{"formula": "Sn2CuAuLa", "sg": "P4/nmm, No. 129", "xc": "DFT-r2SCAN", "remark": "doubtful: it includes the strain energy of another functional's geometry", "formation energy [eV/atom]": -0.6}
{"formula": "BiSbCl6", "sg": "P1, No. 1", "xc": "r²SCAN+rVV10", "energy above hull [meV/atom]": 47, "cohesive energy [eV/atom]": 2.77, "density [g/cm³]": 3.80, "formation energy with spin-orbit coupling [eV/atom]": -1.064}
{"formula": "Cu4Sr3BaSb4", "sg": "C2/m, No. 12", "xc": "HISS", "volume [Å³/atom]": 27}
{"formula": "Pt2Sc2La", "sg": "I4/mmm, No. 139", "xc": "DFT-r2SCAN", "mean Bader charge (La) [e]": 1.46, "mean Bader charge (Sc) [e]": 1.47, "mean Bader charge (Pt) [e]": -2.20}
{"formula": "Ho2ZnS4", "sg": "Pnma", "xc": "DFT-r2SCAN", "mean Bader basin volume (Ho) [Å³]": 15.4, "mean Bader basin volume (Zn) [Å³]": 13.3, "mean Bader basin volume (S) [Å³]": 30.3}
{"formula": "Ti2PtBa4O10 (100)", "sg": "Cmce, No. 64", "case": "terminated by half a plane of O, with 2 O and Ba4PtTi2O4 beneath", "xc": "DFT-r2SCAN", "filled surface states above valence top [eV]": 0.35, "tensile surface stress averaged over directions [N/m]": 0.4}
{"formula": "InTm3S6", "sg": "Pnnm, No. 58", "xc": "DFT-HSE06", "remark": "4f levels left out", "calculated least direct gap [eV]": 1.85}
{"formula": "AcLi2KAs2", "sg": "P-3m1, No. 164", "xc": "DFT-HSE06", "calculated least direct gap [eV]": 1.93, "calculated band gap with spin-orbit coupling [eV]": 1.47, "calculated least direct gap with spin-orbit coupling [eV]": 1.81}
{"formula": "CaGeO3", "sg": "P-1", "case": "F on O's site, site 2i at 0.36 0.88 0.62", "xc": "DFT-HSE06", "transition level above valence band (+1/-1) [eV]": 3.81, "transition level below conduction band (+1/-1) [eV]": 1.42}
{"formula": "SnLa4SeS2", "sg": "P2/m, No. 10", "xc": "r²SCAN+rVV10", "calculated band gap with spin-orbit coupling [eV]": 0.00}
{"formula": "NiCr3B6", "sg": "Amm2, No. 38", "xc": "DFT-r2SCAN", "field gradient Vzz (Ni) [×10²¹ V/m²]": 3.67, "field gradient's asymmetry (Ni)": 0.23, "quadrupole coupling size (Ni) [MHz]": 14.4, "highest NQR line (Ni) [MHz]": 7.26}
{"formula": "Ga2ZnS4", "sg": "P-42m, No. 111", "case": "S self-interstitial (S_i), at the allowed chemical potentials that minimize its formation energy", "xc": "r²SCAN with HSE06 band edges", "formation energy with Fermi level in mid gap [eV]": 2.03}
{"formula": "La11Se12S4", "sg": "P-4, No. 81", "xc": "DFT-PBEsol", "volume [Å³/atom]": 26}
{"formula": "CsRb2CdH5", "sg": "I4/mcm", "case": "interstitial Cd, in equilibrium with the phases into which the crystal would decompose", "xc": "r²SCAN with HSE06 band edges", "remark": "further charges may be stable", "formation energy with Fermi level at valence band top (charge +2) [eV]": -1.40, "formation energy with Fermi level at valence band top (charge +1) [eV]": 1.00, "formation energy with Fermi level at valence band top (charge 0) [eV]": 2.28, "formation energy with Fermi level at valence band top (charge -1) [eV]": 5.50, "formation energy with Fermi level at valence band top (charge -2) [eV]": 8.69}
{"formula": "Cu2La2BaO6", "sg": "I4/mmm, No. 139", "xc": "r²SCAN+U with the gap of HSE06, with independent particles", "film's extinction coefficient k at 193 nm": 0.39, "film's refractive index n at 193 nm": 2.37}
{"formula": "Ni3Pt2Co (10-10)", "sg": "P-3m1, No. 164", "case": "film 4.6 angstroms in thickness", "xc": "DFT-r2SCAN", "work function [eV]": 5.0}
{"formula": "In4AsSe3", "sg": "I4/mmm, No. 139", "xc": "r²SCAN+rVV10", "density [g/cm³]": 6.66, "energy above competing phases [meV/atom]": 80, "cohesive energy [eV/atom]": 3.22, "states at Fermi level [per eV per atom]": 0.33}
{"formula": "Ta2Se3", "sg": "C2/m, No. 12", "xc": "r²SCAN+rVV10", "formation energy [eV/atom]": -0.9}
{"formula": "AgPt3Ba4", "sg": "Pmm2, No. 25", "xc": "DFT-r2SCAN", "absorption of a small sphere in water (400 to 700 nm) [μm²/μm³]": 15, "absorption of a small sphere in water (700 to 1350 nm) [μm²/μm³]": 5.4}
{"formula": "AlPd6V", "sg": "P4/mmm, No. 123", "xc": "DFT-PBEsol", "shear modulus [GPa]": 89, "Young's modulus [GPa]": 233}
{"formula": "Cs2Ca2PAs", "sg": "Pmma", "xc": "vdW-DF-cx", "remark": "doubtful: it includes the strain energy of another functional's geometry", "energy relative to the P4mm order [meV/atom]": -0.471}
{"formula": "TlLiNaSb", "sg": "R3m, No. 160", "xc": "DFT-PBEsol", "remark": "doubtful: it relaxed to a cell whose proportions differ from the given one's by over 8%", "lowest optical phonon at the zone centre (negative if imaginary) [cm⁻¹]": 78.60}
{"formula": "hexagonal GaInO3", "sg": "P63/mmc, No. 194", "xc": "optB86b-vdW", "calculated least direct gap [eV]": 1.70, "experiment": "GaInO3 (β-Ga2O3 type, C2/m): band gap = 3.3 eV (approximate)"}
{"formula": "CoZr3Hf3Sb2", "sg": "P-62m, No. 189", "xc": "DFT-r2SCAN", "remark": "metallic, and in good metals electrons carry most of the heat", "bulk over shear modulus": 1.66, "longitudinal sound speed [km/s]": 4.84, "transverse sound speed [km/s]": 2.80, "mean sound speed [km/s]": 3.11, "Debye temperature [K]": 336, "minimum lattice thermal conductivity [W/(m K)]": 0.77}